First-principles data

Calculations on strontium scandium oxide (Sr3Sc2O6) [I4/mmm, #139] (-2.4% isotropic strain within the (001) plane) with r2SCAN yield a strain normal to the (001) plane of 1.791 %.